Mg2Pd3In3 (space group No. 166) by MS2 -> volume of the unit cell (hexagonal axes) 475.4 Å³, number of atoms in the cell 24, volume per atom 19.81 Å³
WPd2Pt (space group No. 69) by PBEsol -> volume of the conventional unit cell 235.2 Å³, number of atoms in the cell 16, volume per atom 14.70 Å³